Computed values

LDA run on cubic iron in #225 (remark: doubtful) finished: volume of the unit cell (4 atoms) = 38.50 Å³, volume per atom = 9.626 Å³
r2SCAN+rVV10 run on rhombohedral HfOSe in #166 finished: volume of the unit cell (hexagonal axes, Z = 6) = 318.1 Å³, volume per atom = 17.67 Å³
PBEsol run on cubic Ba2IrPtSe6 (barium iridium platinum selenide) in #225 finished: volume of the unit cell (Z = 4) = 995.7 Å³, volume per atom = 24.89 Å³
PBE+D3 run on orthorhombic TlHg3O2 (thallium mercury oxide) in #51 finished: volume of the unit cell = 290.7 Å³, number of atoms in the cell = 12
PBEsol run on tetragonal Mg2Pt2B (magnesium platinum boride) in #127 finished: volume of the unit cell (Z = 2) = 148.3 Å³
HSE06+D3 run on CdZnSeS in R3m finished: volume of the unit cell (hexagonal axes) = 279.6 Å³, number of formula units Z = 3
r2SCAN+U+rVV10 run on Tl2CuCdCl6 in I4/m finished: volume of the unit cell (20 atoms) = 497.2 Å³
PBEsol run on monoclinic Ag2In4Ni2BiSb3 in #5 finished: volume of the unit cell = 505.1 Å³, number of atoms in the cell = 24
HSE03 run on Ta8Pd in I4/mmm finished: volume of the unit cell (Z = 2) = 318.4 Å³
SevenNet-l3i5+D3(BJ) (machine-learned potential) run on brucite H2MgO2 in #164 finished: volume of the unit cell = 39.65 Å³, number of formula units Z = 1, volume per atom = 7.931 Å³
PBEsol run on cubic intermetallic YRu in #221 finished: volume of the unit cell (2 atoms) = 37.79 Å³, volume per atom = 18.89 Å³
HSE06 run on AuPt2 in C2/m finished: volume of the unit cell (12 atoms) = 192.1 Å³